Crystal & Space group & Theory & Result \\
\hline
CuNpSe2 & P21/c & DFT (r2SCAN) & band centre from the valence band top (filled shells, Se 4p) -3.55 eV \\
TiCuPS$_5$ & P$\bar{1}$ & r²SCAN+rVV10 & band centre from the valence band top (filled shells, S 3p) -3.12 eV \\